DFT results

formula & symmetry & functional & result & lab value \\
\hline
InPt9Fe2 & P4/mmm & r2SCAN meta-GGA & energy above hull 0.0 meV/atom; cohesive energy 5.58 eV/atom; states at Fermi level 0.68 per eV per atom; unenhanced Sommerfeld coefficient 19.2 mJ/(mol K²); density 18.08 g/cm³; formation energy with spin-orbit coupling -0.319 eV/atom & - \\
Y2CaTe3 & P-3m1 & r2SCAN+rVV10 & energy above hull 19 meV/atom; cohesive energy 4.74 eV/atom; states at Fermi level 0.39 per eV per atom; unenhanced Sommerfeld coefficient 5.52 mJ/(mol K²); density 5.58 g/cm³; formation energy with spin-orbit coupling -1.666 eV/atom & - \\
Pd2Mg2Ca & I4/mmm & r2SCAN meta-GGA & energy above hull 74 meV/atom; cohesive energy 3.31 eV/atom; states at Fermi level 0.34 per eV per atom; unenhanced Sommerfeld coefficient 4.00 mJ/(mol K²); density 4.81 g/cm³ & - \\
FePSe & Pmn2_1 & r2SCAN meta-GGA & energy above hull 77 meV/atom; cohesive energy 3.84 eV/atom; states at Fermi level 0.10 per eV per atom; unenhanced Sommerfeld coefficient 0.72 mJ/(mol K²); density 6.15 g/cm³ & FePSe (arsenopyrite type, P21/c): density 6.2 g/cm³ (298 K, X-ray density) \\
KLa2S3 & P63/mmc & r2SCAN+rVV10 & energy above hull 27 meV/atom; cohesive energy 5.37 eV/atom; states at Fermi level 0.29 per eV per atom; unenhanced Sommerfeld coefficient 4.08 mJ/(mol K²); density 4.17 g/cm³ & - \\
SnPtAcO6 & P-31c & r2SCAN meta-GGA & energy above hull 86 meV/atom; cohesive energy 5.15 eV/atom; states at Fermi level 0.60 per eV per atom; unenhanced Sommerfeld coefficient 12.78 mJ/(mol K²); density 7.95 g/cm³; formation energy with spin-orbit coupling -1.887 eV/atom & - \\
PtNiNbTa & P4mm & r2SCAN meta-GGA & energy above hull 82 meV/atom; cohesive energy 6.61 eV/atom; states at Fermi level 0.50 per eV per atom; unenhanced Sommerfeld coefficient 4.72 mJ/(mol K²); density 14.06 g/cm³; formation energy with spin-orbit coupling -0.422 eV/atom & - \\
BiGaMg14 & Amm2 & r2SCAN meta-GGA & energy above hull 67 meV/atom; cohesive energy 1.83 eV/atom; states at Fermi level 0.34 per eV per atom; unenhanced Sommerfeld coefficient 12.8 mJ/(mol K²); density 2.84 g/cm³; formation energy with spin-orbit coupling -0.009 eV/atom & - \\
Pd4AuSb & C2/m & r2SCAN meta-GGA & energy above hull 50 meV/atom; cohesive energy 4.00 eV/atom; states at Fermi level 0.45 per eV per atom; unenhanced Sommerfeld coefficient 6.30 mJ/(mol K²); density 12.68 g/cm³; formation energy with spin-orbit coupling -0.270 eV/atom & - \\
Zn3SrBa & Cmcm & r2SCAN+rVV10 & energy above hull 22 meV/atom; cohesive energy 2.04 eV/atom; states at Fermi level 0.80 per eV per atom; unenhanced Sommerfeld coefficient 9.45 mJ/(mol K²); density 4.79 g/cm³ & - \\
Sc4GeSeS2 & P2/m & r2SCAN meta-GGA & energy above hull 19 meV/atom; cohesive energy 5.33 eV/atom; states at Fermi level 0.36 per eV per atom; unenhanced Sommerfeld coefficient 6.80 mJ/(mol K²); density 4.27 g/cm³ & - \\
AlGaPd4Sc2 & P4/mmm & r2SCAN meta-GGA & energy above hull 1 meV/atom; cohesive energy 4.78 eV/atom; states at Fermi level 0.47 per eV per atom; unenhanced Sommerfeld coefficient 8.88 mJ/(mol K²); density 7.98 g/cm³ & - \\
GaTaPt2 & P6_3/mmc & r2SCAN meta-GGA & energy above hull 89 meV/atom; cohesive energy 6.19 eV/atom; states at Fermi level 0.62 per eV per atom; unenhanced Sommerfeld coefficient 5.80 mJ/(mol K²); density 16.32 g/cm³; formation energy with spin-orbit coupling -0.648 eV/atom & - \\
Sn4PdNi3Ca2 & P-4m2 & r2SCAN meta-GGA & energy above hull 46 meV/atom; cohesive energy 3.99 eV/atom; states at Fermi level 0.50 per eV per atom; unenhanced Sommerfeld coefficient 11.8 mJ/(mol K²); density 6.86 g/cm³; formation energy with spin-orbit coupling -0.464 eV/atom & - \\
RuNiTi4 & P4/mmm & r2SCAN meta-GGA & energy above hull 17 meV/atom; cohesive energy 5.36 eV/atom; states at Fermi level 0.77 per eV per atom; unenhanced Sommerfeld coefficient 10.92 mJ/(mol K²); density 6.57 g/cm³ & - \\
In3Rh2Y3 & P-62m & r2SCAN meta-GGA & energy above hull 42 meV/atom; cohesive energy 4.57 eV/atom; states at Fermi level 0.55 per eV per atom; unenhanced Sommerfeld coefficient 10.40 mJ/(mol K²); density 7.45 g/cm³ & - \\